First-principles data

Within r2SCAN+rVV10, tetragonal VO5P (P4/nmm) is found to have a shortest P–O bond length of 1.54 angstrom and a shortest V–O bond length of 1.57 angstrom.

Within r2SCAN, monoclinic In6Ba8O17 (C2/m) is found to have a shear elastic modulus of 36.9 GPa, an E-modulus of 97.0 GPa, a Poisson's ratio (μ) of 0.31, a density of 6.22 g cm⁻³, a K of 82.8 GPa and a universal anisotropic index of 0.50.

6H-Ir2LuBa3O9 was studied in HSE06, where its calculated E_g (one spin channel) equals 1.26 eV.

Li4SrSb2 (R-3m) was studied in LDA, where its V/N equals 21.6 Å3/atom.